First-principles data

We ran r²SCAN on perovskite CrCaO₃ and found that its unit cell volume (20 atoms) is 208.8 Å³.
When WSe₃ (tungsten triselenide) (Pm3̄m) is calculated with PET-OMAD-S (machine-learned potential), the unit cell volume is 116.6 Å³ and the number of atoms in the cell is 4.
When TaNbPt2Zn8 (C2/m) is calculated with r²SCAN, the unit cell volume is 354.0 Å³ and the number of formula units Z is 2.
We ran r²SCAN on Th5Sc3 (P4/mmm) and found that its unit cell volume is 237.1 Å³, its number of atoms in the cell is 8 and its volume per atom is 29.64 Å³.
We ran PBEsol on SnPb₂S₃ (P3̄m1) and found that its unit cell volume is 149.8 Å³, its number of formula units Z is 1 and its volume per atom is 24.97 Å³.
When ZrZnK₂Se₃S (Cm) is calculated with r²SCAN+rVV10, the unit cell volume is 405.8 Å³ and the number of formula units Z is 2.
When OsTl₂Br₄Cl₂ (C2/m) is calculated with r²SCAN+rVV10, the unit cell volume is 502.6 Å³, the number of formula units Z is 2 and the volume per atom is 27.92 Å³.
When CsLiWO₄ (cesium lithium tungstate) (P6₃) is calculated with r²SCAN, the unit cell volume (Z = 6) is 848.8 Å³.
When MgCd5S4Se2 (Cm) is calculated with HSE06, the unit cell volume is 627.8 Å³ and the number of atoms in the cell is 24.
When MgCd4Zn2Te7 (Imm2) is calculated with PET-MAD-S 1.6 (machine-learned potential), the unit cell volume (Z = 2) is 922.7 Å³.
When GaLiNa₂Sb₂ (Ibam) is calculated with r²SCAN+rVV10, the unit cell volume (24 atoms) is 599.0 Å³ and the volume per atom is 24.96 Å³.
We ran PBE on InGaMnCr₃ (P4mm) and found that its unit cell volume is 80.80 Å³ and its number of formula units Z is 1.
When Zr₆Hf₂ON (Fm3̄m) is calculated with PBEsol, the unit cell volume is 725.6 Å³ and the number of formula units Z is 4.
We ran r²SCAN+rVV10 on CaNaSb (P6₃/mmc) and found that its unit cell volume is 167.3 Å³, its number of formula units Z is 2 and its volume per atom is 27.89 Å³.
When Li₃B₂O₄F (P1̄) is calculated with r²SCAN, the unit cell volume is 188.2 Å³ and the number of formula units Z is 2.
We ran optB86b-vdW on ZnB₁₂O₂₄H₁₀ (P2₁/c) and found that its unit cell volume (94 atoms) is 835.7 Å³ and its volume per atom is 8.890 Å³.
When sinoite (disilicon dinitride oxide) is calculated with RPBE, the unit cell volume is 247.6 Å³ and the number of formula units Z is 4.
We ran PET-OMat-S (machine-learned potential) on Ca4PdPtAu2P4 (Imm2) and found that its unit cell volume (Z = 2) is 499.0 Å³ and its volume per atom is 20.79 Å³.
When Co₃Mn₃AsP₂ (P6̄2m) is calculated with PBE, the unit cell volume is 106.9 Å³ and the number of atoms in the cell is 9.
We ran r²SCAN on Ag₂SrSiSTe₃ (Cm) and found that its unit cell volume (Z = 2) is 472.2 Å³.
We ran PBEsol on Lu₂O₃ (lutetium oxide) (P3̄m1) and found that its unit cell volume is 60.86 Å³, its number of formula units Z is 1 and its volume per atom is 12.17 Å³.
When BiMgBa₂Sb (Cmc2₁) is calculated with r²SCAN+rVV10, the unit cell volume is 776.6 Å³ and the number of formula units Z is 4.
When AlIBr2 (P3112) is calculated with r²SCAN, the unit cell volume (12 atoms) is 348.7 Å³ and the volume per atom is 29.06 Å³.
We ran MS0 on RbNbO₃ (rubidium niobate) (P4mm) and found that its unit cell volume is 82.76 Å³ and its number of formula units Z is 1.
When BaBF5 (Amm2) is calculated with PBEsol, the unit cell volume (14 atoms) is 192.7 Å³ and the volume per atom is 13.76 Å³.
When Be₃B₂O₆ (R3) is calculated with r²SCAN, the unit cell volume (hexagonal axes) is 233.6 Å³ and the number of formula units Z is 3.
We ran HSE06 on Zr4Pt4SnGeSi2 (Pm) and found that its unit cell volume is 235.4 Å³ and its number of formula units Z is 1.
We ran PET-OMAD-S (machine-learned potential) on AuK₄I₂Cl (P1̄) and found that its unit cell volume (Z = 2) is 614.0 Å³.
We ran r²SCAN+rVV10 on AlGaBeSbAsTe (P3m1) and found that its unit cell volume (6 atoms) is 147.4 Å³.
We ran vdW-DF2 on SnPbS₂ (Pmc2₁) and found that its unit cell volume is 238.4 Å³ and its number of atoms in the cell is 8.
We ran PBE+U on In₂Ni₂Ba₄O₉ (Fmmm) and found that its unit cell volume is 1161 Å³ and its number of atoms in the cell is 68.
We ran MACE-MPA-0 (machine-learned potential) on SnZnGe₂O₇ (C2) and found that its unit cell volume (Z = 2) is 279.1 Å³.